Computed values

orthorhombic Li1 O5 Te1 V1 (P2$_1$2$_1$2$_1$) / r²SCAN (remark: signs depend on the cell's orientation) / piezo constant e14 -0.77 C/m² / piezo constant e25 -0.30 C/m² / piezo constant e36 -0.49 C/m²
tetragonal Ba1 Ge6 Ir4 (I$\bar{4}$2m), Ir-193 Moessbauer spectrometry / r²SCAN / δ(Ir) relative to metallic Ir -0.38 mm/s
Ni2Zn3Si (Fd-3m) / r²SCAN / mean onsite force constant of the nickel atoms 162 N/m / mean onsite force constant of the zinc atoms 83 N/m / mean onsite force constant of the silicon atoms 178 N/m
RbAuPuSe3 (Cmcm) / r2SCAN+rVV10 / conduction-band effective mass along a 3.3 m0 / conduction-band effective mass along c 30 m0
Na2Pb3HfSe6 (C2/m) / r2SCAN+rVV10 / ΔH$_f$ -1.1 eV atom⁻¹
tetragonal Fe1 La1 Sn3 (I4mm) / r²SCAN / ε′(633 nm) 2.1 / Im(ε) at 633 nm 23
monoclinic Hg1 S2 Sn3 Te2 (Cm) / LDA / electronic DOS in a window of about ±0.4 eV centered on the Fermi energy 0.154 states/eV per atom
monoclinic O6 Pt1 Rb2 Tl2 (C2/m) / r²SCAN / average partial charge on rubidium by Bader partitioning 0.86 e / average partial charge on thallium by Bader partitioning 1.45 e / average partial charge on platinum by Bader partitioning 1.63 e / average partial charge on oxygen by Bader partitioning -1.04 e